Calculated properties

We ran r2SCAN meta-GGA on a configurationally random alloy of V1−xCrx (x = 0.75) [Im-3m, #229] and found that its average magnitude of the local Cr spin moment (atomic spheres) is 2.29 Bohr magnetons and its average magnitude of the local V spin moment (atomic spheres) is 1.20 Bohr magnetons.
When a configurationally random alloy of Ca(VxRh1−x)2O4 (x = 0.75) [P21/c, #14] is calculated with r²SCAN+U, the average magnitude of the local V spin moment (atomic spheres) is 1.49 Bohr magnetons.
When a random alloy of Co0.5Ru0.5Ga [Pm-3m] is calculated with r2SCAN meta-GGA, the average magnitude of the local Co spin moment (atomic spheres) is 0.69 Bohr magnetons.
We ran r²SCAN+U on a random alloy of LuV0.5Fe0.5O3 [Pnma] and found that its average magnitude of the local Fe spin moment (atomic spheres) is 3.93 Bohr magnetons and its average magnitude of the local V spin moment (atomic spheres) is 1.44 Bohr magnetons.